a calculation of the electrons' pair interaction (RPA screening on LDA's bands) predicts that hexagonal Ru2Tm (P6_3/mmc, #194) has a screened Coulomb repulsion μ of 0.37. r2SCAN gives V(Si)⁰ in tetragonal Rh4YSi2 (P4_2/mnm, #136) (relative to the pure elements, supercell of 28 atoms) a formation energy of 3.6 eV. r2SCAN+rVV10 with HSE06 band edges predicts that Li(Mg) in tetragonal ordered Mg0.5Hg0.5Te (I-42d, #122) has a transition level above valence band (+1/-1) of 0.20 eV and a transition level below conduction band (+1/-1) of 1.43 eV. r2SCAN + SOC gives n-type carriers in double perovskite CaBa2TeO6 a highest power factor over relaxation time (with a coefficient of at least 100 microvolt per K, 600 K) of 7.5 ×10¹⁰ W/(m K² s) and a highest power factor over relaxation time (with a coefficient of at least 100 microvolt per K, 900 K) of 15 ×10¹⁰ W/(m K² s).